Computed values

Formula	Symmetry	Case	Method	Result
ScTeBr	Pmmn, No. 59	-	vdW-DF3-opt2	density 4.69 g/cc; E<sub>compound</sub> − E<sub>competing</sub> phases 24 meV/atom
LiFe<sub>2</sub>F<sub>6</sub>	P3, No. 143	transition: Curie	r2SCAN+U fit to orders, Monte Carlo	T<sub>C</sub> from J<sub>ij</sub> fitted to energies of spin configurations 66 K
Ba<sub>5</sub>Pb<sub>11</sub>F<sub>32</sub>	Pm, No. 6	-	PBE0	formation energy -2.91 eV per atom
K<sub>2</sub>TaO<sub>3</sub>F	I4mm, No. 107	-	r2SCAN meta-GGA	density 5.07 g/cc; E<sub>coh</sub> per atom 5.65 eV per atom